First-principles data

formula; space group; system; method; remark; result
CaSc2SnO6; R3, rhombohedral; -; r2SCAN; -; "mass per unit volume 4.604 g/cm^3; average nearest-neighbor distance ⟨dNN⟩ 2.074 Å; a 5.447 Å; unit-cell edge length c 14.52 Å; Sc-site bond length averaged over the 6 nearest neighbours 2.137 Å"
ScAgSe2; C2/m, monoclinic; -; r2SCAN; -; electron band mass 0.84 m₀
CoAg; P21/m, monoclinic; -; r2SCAN; -; minimum optical phonon frequency ω_min at the Γ point (imaginary modes negative) 80.62 cm^-1
Al5As3Se3; Pmm2, orthorhombic; -; r2SCAN; -; "highest lattice vibrational frequency 433 cm^-1; highest long-wavelength LO phonon frequency ωLO 430 cm^-1; arithmetic mean of the phonon frequencies 226 cm^-1; θD (from mean phonon frequency) 434 K; largest gap in the phonon spectrum 62 cm^-1; vibrational energy at 0 K 42.1 meV atom⁻¹"
CoGa6O; P-1, triclinic; -; r2SCAN; -; volume 16.0 A^3/atom
Pb4Cd2S3Se3; C2/m, monoclinic; +2.25% uniaxial strain along [010]; PET-OMat-S (machine-learned potential); without LO-TO splitting; highest optical phonon frequency at Γ 198 cm^-1
Ti6AlSb2; P-62m, hexagonal; -; r2SCAN; -; ρλ along the worst axis 95.9 ×10⁻¹⁶ Ω m²
Hf2ZrN4; Cmcm; -; AMSET without the carriers' screening of phonons (r²SCAN's bands fitted to HSE06's, with spin-orbit coupling); -; "fraction of electron scattering due to polar phonons in the pure crystal at room temperature 95 %; AMSET peak σS² along the most favourable axis divided by σS² along the least favourable axis at equal n-type doping and 300 K 2.1; maximum n-type power factor along the best axis at room temperature (AMSET) 9.9 μW/(cm K²); AMSET n-type conductivity at room temperature for n = 10¹⁹ cm⁻³ 171 S/cm; electron mobility at n = 10¹⁹ cm⁻³ and 300 K (AMSET) 107 cm²/Vs"
RbLi2VSe4; I-42m, tetragonal; -; r²SCAN+rVV10; -; ΔEf -1.11 eV per atom
tetragonal BiOCl; P4/nmm; -; r²SCAN+rVV10; -; "vibrational free energy at 50 K 39 meV atom⁻¹; vibrational free energy at 100 K 35 meV atom⁻¹; vibrational free energy at 200 K 18 meV atom⁻¹; vibrational free energy at 298 K -10 meV atom⁻¹; vibrational free energy at 600 K -136 meV atom⁻¹; vibrational free energy at 1000 K -362 meV atom⁻¹"
Na2FeSe2; Ibam, orthorhombic; -; r2SCAN; -; "effective hole mass along the crystallographic c axis 2.5 m₀; b-axis hole mass mh,b 46 m₀"
Y2Ag3SnSe6; C2/m, monoclinic; -; r2SCAN; -; electronic density of states N(EF) with SO coupling 0.19 per eV per atom
CaAl12O19; P63/mmc, hexagonal; V_O[0] center, site 6h at 0.82 0.64 0.25, O-rich; r2SCAN; -; "unrelaxed formation energy E_f 7.09 eV; change in total magnetization 0.0 Bohr magnetons"
BiAuSeS; R3m, rhombohedral; -; r²SCAN and r²SCAN+rVV10; -; "ordinary refractive index 3.051; n (E ∥ c) 3.150"
In2MoSbO8; Cmmm; at 600 K; r²SCAN+U; -; "median vg of heat-carrying phonons along the direction of lowest κ 2.8 km/s; median phonon lifetime (heat-carrying modes, minimum-κ direction) 5.5 ps"
F-43m AlAs(110) on P-4m2 AlGaAs2(112) [zincblende (110)], fit 2; -; -; r²SCAN+rVV10 with HSE06 band edges; not checked against measurements; "valence band offset Ev(AlAs) − Ev(AlGaAs2) -0.34 eV; conduction band offset Ec(AlAs) − Ec(AlGaAs2) -0.11 eV"
(110) MgHgZn2Se4 surface; I-42m, tetragonal; top layer MgHgSe2, then Zn2Se2 and, on the other side, top layer Zn2Se2, then MgHgSe2; r²SCAN+rVV10; -; "average surface energy of the two slab faces 0.49 J/m²; isotropic part of the mean tensile surface stress 0.4 N/m"
TiVInC; P-3m1, trigonal; -; HSE06; doubtful: it includes the strain energy of another functional's geometry; ΔEf -0.63 eV per atom
CsYFeCl6; C2, monoclinic; -; r²SCAN+U+rVV10; -; ΔEf -2.09 eV per atom
MgNi6In5; Immm, orthorhombic; -; r2SCAN; -; Im(ε) at 633 nm 9.1
beta-Ga2O3; C2/m; Si on Ga's site next to Zn on Ga's site; r2SCAN; -; ΔE relative to the closest pair (lowest found, q = 0, d = 4.34 Å) 0.30 eV
(100) CePtSi surface; I41md, tetragonal; 10.2 Å film; MACE-MPA-0 (machine-learned potential); -; surface energy per unit area 1.25 J/m²
Y3Ir2Si4; C2/m, monoclinic; -; r2SCAN; -; bulk elastic modulus 117 GPa
Ga8Al2N4As3P3; Pm, monoclinic; -; mBEEF; -; average DOS within approximately ±0.4 eV of the Fermi level 0.070 states/eV per atom
Ni3AuC; Pm-3m, cubic; -; r2SCAN; -; "colour parameter L* 80; redness (a*) -3; yellowness (b*) 17; C* 18"
Sc4Pt9Al24; P-1, triclinic; -; r2SCAN; -; "electronic density of states N(EF) with SO coupling 0.20 per eV per atom; SOC-corrected cohesive energy 4.96 eV per atom"
Cs3CeHo2Te6; C2/m, monoclinic; -; r²SCAN+rVV10; 4f levels left out; "distance to the convex hull 4 meV atom⁻¹; mass per unit volume 5.71 g/cm^3; total magnetization excluding the 4f moments of holmium 0.00 μB per formula unit"
MgAl2Se2S2; C2, monoclinic; -; MS2; -; electron band mass 0.32 m₀
AgGeO(AsO4); C2/c, monoclinic; at 600 K; r2SCAN; -; "frequency below which phonons contribute 50% of κL in 100 nm grains 90 cm^-1; frequency below which phonons contribute 90% of κL in 100 nm grains 381 cm^-1"
Al2Se5; C2/m, monoclinic; -; r²SCAN+rVV10; -; "C44 22.7 GPa; C55 10.1 GPa; C66 8.6 GPa; C15 -0.1 GPa; C25 -2.3 GPa; C35 6.5 GPa"
CrFe3; Cmmm, orthorhombic; -; r2SCAN; -; "avg. Bader vol. (Cr) 11.2 Å³; avg. Bader vol. (Fe) 11.6 Å³"
Y5BiSc2O12; P1, triclinic; -; r2SCAN; -; "median of the energy distribution of optical transitions 8.462 eV; mixing enthalpy with respect to R-3 Y3ScO6 and R-3 Bi3ScO6 6.629 meV atom⁻¹"